formula, space group, method, remark, result, observed
Mn₂ZnF₆, Pnnm, r2SCAN+U, -, energy above hull 32 meV/atom; density 4.00 g/cm³, -
ThCs₂BrCl₅, I4mm, r2SCAN+rVV10, -, energy above hull 29 meV/atom; cohesive energy 4.23 eV/atom; density 4.08 g/cm³; formation energy with spin-orbit coupling -2.463 eV/atom, -
RhZnLi₂F₈, Cmmm, r2SCAN, -, energy above hull 37 meV/atom; cohesive energy 3.85 eV/atom; density 4.17 g/cm³, -
SmPmK₂Se₄, P2/m, r2SCAN+rVV10, 4f levels left out, energy above hull 0.0 meV/atom; density 4.80 g/cm³, -
NdLaNa₂Se₄, P2/m, r2SCAN+rVV10, 4f levels left out, energy above hull 1 meV/atom; density 4.88 g/cm³, -
YCe₂Rb₃S₆, C2/m, r2SCAN+rVV10, -, energy above hull 4 meV/atom; cohesive energy 4.97 eV/atom; density 3.94 g/cm³, -
MnMgTe₂, R3m, r2SCAN+rVV10, -, energy above hull 23 meV/atom; cohesive energy 3.35 eV/atom; density 4.31 g/cm³; formation energy with spin-orbit coupling -0.766 eV/atom, -
InZn₂CsCl₈, R3̄, r2SCAN+rVV10, -, energy above hull 28 meV/atom; cohesive energy 3.04 eV/atom; density 3.52 g/cm³, -
MoLaBO₆, P2₁, r2SCAN, -, energy above hull 1 meV/atom; cohesive energy 6.47 eV/atom; density 4.90 g/cm³, -
LiMn2F7, C2/c, r2SCAN+U, -, energy above hull 13 meV/atom, -
Fe₂Rb₂I₇, Cm, r2SCAN+U+rVV10, -, energy above hull 77 meV/atom; density 3.89 g/cm³; formation energy with spin-orbit coupling -0.782 eV/atom, -
ZnNaCsI₄, P2₁/m, r2SCAN+rVV10, -, energy above hull 17 meV/atom; cohesive energy 2.57 eV/atom; density 4.30 g/cm³; formation energy with spin-orbit coupling -1.213 eV/atom, -
Cu₂CeTlF₈, I422, r2SCAN+U, -, energy above hull 39 meV/atom; density 5.65 g/cm³, -
Na3Mn2CrS6, C2/m, r2SCAN, -, energy above hull 22 meV/atom; cohesive energy 3.74 eV/atom; density 3.21 g/cm³, -
Ag₃IF₂, C2/m, r2SCAN, -, energy above hull 32 meV/atom; cohesive energy 2.79 eV/atom; density 6.30 g/cm³; formation energy with spin-orbit coupling -0.849 eV/atom, -
ZnCa₂As₂, Cmc2₁, r2SCAN, -, energy above hull 0.0 meV/atom; cohesive energy 3.44 eV/atom; density 4.14 g/cm³, -
UPoO, P4/nmm, r2SCAN+rVV10, "One compound that might be among its lowest competing phases, U11Po20 (structure by analogy, space group P4, with 31 atoms in its primitive cell), went uncalculated, so the energy above the hull may be too low", energy above hull 0.0 meV/atom, -
Fr2RbScAt6, Fm-3m, r2SCAN+rVV10, -, energy above hull 66 meV/atom; density 5.82 g/cm³; formation energy with spin-orbit coupling -1.230 eV/atom, -
Cs2ThI2Br4, I4/mmm, r2SCAN+rVV10, -, energy above hull 7 meV/atom; cohesive energy 3.79 eV/atom; density 4.77 g/cm³; formation energy with spin-orbit coupling -1.925 eV/atom, -
Pt₂CoMg, P4/mmm, r2SCAN, -, energy above hull 74 meV/atom; cohesive energy 4.93 eV/atom; density 13.63 g/cm³; formation energy with spin-orbit coupling -0.455 eV/atom, -
InRbS₂, C2/c, r2SCAN+rVV10, -, energy above hull 0.0 meV/atom; cohesive energy 3.58 eV/atom; density 3.73 g/cm³, -
Np₃YRb₂O₁₂, P1̄, r2SCAN+U, -, energy above hull 62 meV/atom; density 5.62 g/cm³, -
ScNdO₃, Pnma, r2SCAN, 4f levels left out, energy above hull 0.0 meV/atom; density 6.07 g/cm³, "density = 6.122 g/cm³ (perovskite, from unit-cell volume)"
SnBe₂SiAs₄, I4̄, r2SCAN, -, energy above hull 14 meV/atom; cohesive energy 3.64 eV/atom; density 4.69 g/cm³; formation energy with spin-orbit coupling -0.259 eV/atom, -
Cs₃U₂O₁₀P, C2/c, r2SCAN, -, energy above hull 0.0 meV/atom; cohesive energy 5.70 eV/atom; density 5.59 g/cm³; formation energy with spin-orbit coupling -2.924 eV/atom, -
TlCsTeF₆, P3, r2SCAN, -, energy above hull 45 meV/atom; cohesive energy 3.53 eV/atom; density 5.67 g/cm³; formation energy with spin-orbit coupling -2.355 eV/atom, -
HoRbBr₄, C2/c, r2SCAN+rVV10, 4f levels left out, energy above hull 56 meV/atom; density 3.61 g/cm³, -
Be₂LiK₂F₇, P4̄2₁m, r2SCAN, -, energy above hull 0.0 meV/atom; cohesive energy 4.78 eV/atom; density 2.39 g/cm³, -
double perovskite MnNiSm₂O₆, -, r2SCAN+U, 4f levels left out, energy above hull 0.0 meV/atom; density 7.55 g/cm³; net moment without 4f moments 5 μB per formula unit, -
C18H13NO4, P-1, r2SCAN+rVV10, -, energy above hull 229 meV/atom; cohesive energy 5.33 eV/atom; density 1.54 g/cm³, -
InTiVI6, C2, r2SCAN+U+rVV10, -, energy above hull 56 meV/atom; density 4.77 g/cm³; formation energy with spin-orbit coupling -0.721 eV/atom, -
CdInPuBr6, P-31c, r2SCAN+U, -, energy above hull 21 meV/atom; density 4.79 g/cm³, -